At the PBEsol level, tetragonal VRu$_2$Ga [P4$_2$/mmc, tetragonal] shows a cell volume of 212.0 Å³ and a number of formula units Z of 4.

At the r2SCAN+rVV10 level, tetragonal La$_2$AsSe [I4$_1$/amd, tetragonal] shows a unit cell volume of 460.0 Å³ and a number of formula units Z of 4.

At the r2SCAN level, tetragonal Sc$_2$Mn$_3$RhSi$_4$ [P$\bar{4}$m2, tetragonal] shows a volume of the conventional unit cell (10 atoms) of 149.7 Å³.

According to MACE-MPA-0 (machine-learned potential), monoclinic TiCo$_5$ [Cm, monoclinic] has a unit cell volume of 139.1 Å³ and a number of atoms in the cell of 12.

According to HSE06, hexagonal TaCu$_3$ [P6$_3$/mmc, hexagonal] has a conventional cell volume (Z = 2) of 107.7 Å³.

At the LDA level, orthorhombic GaS [Pnnm, orthorhombic] shows a unit cell volume (8 atoms) of 152.0 Å³.

According to r2SCAN+rVV10, triclinic BaSe$_3$S$_4$ [P$\bar{1}$, triclinic] has a unit cell volume (16 atoms) of 432.5 Å³ and a volume per atom of 27.03 Å³.

According to optB88-vdW, trigonal SiSb$_4$S$_7$ [P$\bar{3}$m1, trigonal] has a volume of the unit cell (Z = 1) of 289.2 Å³.